Formula, Space group, Functional, Result
GST-225, "P3m1, No. 156", r2SCAN+D4, volume of the conventional unit cell 273.2 Å³; number of formula units Z 1
TiSb2S5, "C2/m, No. 12", r2SCAN+D4, cell volume V 392.6 Å³; number of formula units Z 2
SnMgO2, "P2_1/m, No. 11", PBE+D3(BJ), unit cell volume 125.7 Å³; number of formula units Z 2
CoLa2Si, "Amm2, No. 38", DFT-r2SCAN, volume of the unit cell (Z = 2) 198.3 Å³
Ir5WV4, "P4/mmm, No. 123", DFT-PBEsol, unit cell volume (10 atoms) 137.3 Å³
SnTiS2Se2, "P3m1, No. 156", PBE+D3(BJ), unit cell volume (Z = 1) 130.8 Å³
zinc tin diphosphide, "P-3m1, No. 164", DFT-PBEsol, unit cell volume (24 atoms) 528.0 Å³
Mo2AlB2, P4/mbm, DFT-r2SCAN, cell volume (Z = 2) 108.2 Å³
Ge3Pb3C2, R3m, MACE-MPA-0 (machine-learned potential), cell volume V (hexagonal axes) 527.3 Å³; number of formula units Z 3
GaInNAs, "P3m1, No. 156", DFT-PBE, cell volume (4 atoms) 78.99 Å³
Pb2TiMnO6, P4/mmm, PET-OMat-S (machine-learned potential), conventional cell volume (10 atoms) 122.5 Å³
calcium diamide, "C2/m, No. 12", r2SCAN+rVV10, unit-cell volume (Z = 2) 128.4 Å³; volume per atom 9.170 Å³
InB4NP4, "R3m, No. 160", r2SCAN+SOC, "conventional cell volume (hexagonal axes, Z = 3) 376.4 Å³"
PtNiF6, "R-3, No. 148", PET-OMat-S (machine-learned potential), volume of the conventional unit cell (hexagonal axes) 306.1 Å³; number of atoms in the cell 24
cubic cadmium peroxide, -, HSEsol, unit cell volume (12 atoms) 145.2 Å³
Ti2HfCo6Si6, "Fmmm, No. 69", DFT-r2SCAN, unit-cell volume 764.3 Å³; number of atoms in the cell 60; volume per atom 12.74 Å³